Calculated properties

When holes in MgCdZn2S4 (space group I-42m) is calculated with HSE06 + SOC, the Seebeck coefficient at 900 K and a carrier concentration of 1e+18 cm⁻³ is 766 uV/K, the Seebeck coefficient at 900 K and a carrier concentration of 1e+19 cm⁻³ is 568 uV/K, the Seebeck coefficient at 900 K and a carrier concentration of 1e+20 cm⁻³ is 371 uV/K and the Seebeck coefficient at 900 K and a carrier concentration of 1e+21 cm⁻³ is 185 uV/K.
When NbW5Mo4 (space group P4/mmm) is calculated with r2SCAN, the unscreened plasma energy of the conduction electrons is 6.64 eV, the minimum Drude plasma frequency over polarization directions is 6.12 eV, the lowest plasmon energy ħω_pl is 12.37 eV, the solar absorptivity of the opaque material is 36 %, the visible transmittance T_vis at a film thickness of 10 nm is 17 % and the hyperbolic spectral bandwidth Δ(ħω) is 0.00 eV.